Calculated properties

CrNi14Si [P4/mmm] by r2SCAN → mean Bader charge (Cr) 0.85 e, mean Bader charge (Ni) -0.09 e, mean Bader charge (Si) 0.38 e
Al4(P2S6)3 [C2], Br on S's site, site 4c at 0.08 0.02 0.76 by HSE06 → transition level above valence band (+1/0) 1.97 eV, transition level below conduction band (+1/0) 1.24 eV, transition level above valence band (0/-1) 1.97 eV, transition level below conduction band (0/-1) 1.24 eV
BaBS₃ [#1] by r²SCAN+rVV10 → net magnetic moment 0.00 μB/atom
ZnSn(BO3)2 [R-3] by r2SCAN → nearest neighbours (B–O) 1.38 Å, nearest neighbours (Sn–O) 2.07 Å, nearest neighbours (Zn–O) 2.12 Å
(0001) SnSbSe₂I surface [#150] by r²SCAN+rVV10 → surface energy 0.11 J/m2
Rb2Np2TiS6 [C2/m] by r²SCAN+rVV10 → net magnetic moment 0.73 μB/atom
BaErCuSe₃ [#63] by r²SCAN+rVV10 and r²SCAN → mean longitudinal polar phonon 22 meV
Sr₂MgAu₇ [#115] by r2SCAN → mean Bader charge (Sr) 1.47 e, mean Bader charge (Mg) 1.59 e, mean Bader charge (Au) -0.65 e
CoₓIr₁₋ₓAl (x = 0.5) [#221], configurationally random alloy by r2SCAN → mixing energy -3.0 meV/atom, interaction parameter -0.024 eV per shared site, density 10.1 g/cm³, volume above Vegard's law 1.5 %
MgZn₄S₅ [#119] by PBEsol → elastic constant C13 61.52 GPa, elastic constant C33 100.2 GPa, elastic constant C44 39.40 GPa, Poisson's ratio (Hill average) 0.323, longitudinal speed of sound in a polycrystal 5.517 km/s, transverse speed of sound in a polycrystal 2.820 km/s
BiFeF₆ [#148] by r²SCAN+U (remark: has imaginary modes) → most imaginary phonon frequency -23 cm-1, highest phonon frequency 589 cm-1, highest longitudinal phonon frequency at gamma 582 cm-1
NaAgTe [#216] by PBEsol → bulk modulus 37 GPa